DFT results

## Nb₂B₃(010)/CrN(100) junction
r²SCAN+rVV10 results
minimum interfacial distance: 2.06 Å
interfacial dipole energy: 0.65 eV

## TaCo2 (space group Cmmm)
DFT (PBEsol) results
electronic density of states near the Fermi level (within about 0.4 eV): 0.647 states/eV per atom